Computed values

Compound; Symmetry; Case; Method; Remark; Result
Mn2GeO4; Pbam; (101) surface, ending in O over O; r²SCAN+U; -; local magnetic moment of the topmost Mn atoms 3.99 μB
Zn2BrCl3; Pmm2; -; r²SCAN+rVV10; -; average electron effective mass 0.37 m_e
MnWO4; P2/c; (010) surface, ending in 2 O over Mn; r²SCAN+U; -; mean tensile surface stress (τ_11 + τ_22)/2 1.2 N/m
VMo2S4; C2/m; -; hybrid DFT (HSE06); -; "hole effective mass along the heaviest direction 3.1 m_e; hole density-of-states effective mass 2.7 m_e; N_v at 300 K 1.1e+20 cm⁻³"
film of YbPd (110) on AlF3 (01-12), fit 2; -; -; r²SCAN+rVV10; this method failed a lab check: work of separation; interface separation energy 0.938 J m-2
ruthenium(IV) oxide; P42/mnm; temperature: 600 K; DFT (r2SCAN); -; "median MFP of heat-carrying phonons 39 nm; v_median of heat-carrying phonons 4.2 km/s; median phonon scattering time for heat-carrying modes 7.7 ps"
Sr2CaF6; Immm; -; DFT (r2SCAN); -; ε(0) 7.0
SrGe4O9; P321; -; DFT (r2SCAN); -; "bulk/shear modulus ratio 2.28; v_l 5.69 km/s; transverse elastic wave velocity v_t 2.99 km/s; average speed of sound 3.35 km/s; θ_D 427 K; minimal lattice thermal conductivity (k_min) 1.2 W m⁻¹ K⁻¹"
SrMnCoP2; I-4m2; -; DFT (r2SCAN); -; "maximum ρλ over the transport axes 27.7 ×10⁻¹⁶ Ω m²; transport spin polarization 89 %"
C6H8Mn3O10P2; P21/c; -; r²SCAN+rVV10 shifted to the HSE06 gap; -; "RI (long-wavelength limit) 1.58; optical permittivity ε_opt 2.50; index of refraction at 589 nm 1.60; double refraction at long wavelengths 0.079; 589 nm birefringence 0.083; Abbe number V_d 59"
CsSmCdSe3; Cmcm; -; r²SCAN+rVV10; -; "modulus of rigidity 17 GPa; Young's modulus E 42 GPa"
SrBiO2Br; Cmcm; Sn substituting for Bi (SnBi); r²SCAN with HSE06 band edges; -; "number of unpaired electrons in the +1 charge state 0.00; number of unpaired electrons in the 0 charge state 1; number of unpaired electrons in the -1 charge state 0.00"
La2Ni4AgSi3; P-4m2; -; DFT (r2SCAN); -; "occupation n_4d per Ag atom 9.7; E_F-referenced center of mass of the occupied Ag 4d partial DOS -5.41 eV; occupation n_3p per Si atom 3.1; E_F-referenced center of mass of the occupied Si 3p partial DOS -3.10 eV"
CuSn2TeS3; R-3m; -; hybrid DFT (HSE06); -; calculated electronic band gap 0.47 eV
Zn3InBiSe6; R3; on the lattice of Zn3TlInSe6; TASK; -; calculated min. direct gap 2.539 eV
Cu7Ge; Fm-3m; -; DFT (r2SCAN); -; "C11 183 GPa; C12 140 GPa; C44 81.0 GPa"